Calculated properties

Sc4Bi2AsP in #10 by r2SCAN meta-GGA => states at Fermi level with spin-orbit coupling 0.24 per eV per atom
NbMnPt4Al2 in #123 by DFT (PBEsol) (remark: not the ground state) => largest spin moment on one atom 3.606 μB
Ca3CoRhO6 in P-1 by r2SCAN+U => rms displacement at 298 K (Ca, a) 0.078 Å, rms displacement at 298 K (Ca, b) 0.080 Å, rms displacement at 298 K (Ca, c) 0.080 Å, rms displacement at 298 K (Co, a) 0.098 Å, rms displacement at 298 K (Co, b) 0.095 Å, rms displacement at 298 K (Co, c) 0.097 Å
IrZn in C2/m by r2SCAN meta-GGA => reflectance (450 nm) 59 %, reflectance (550 nm) 56 %, reflectance (633 nm) 56 %, reflectance (650 nm) 56 %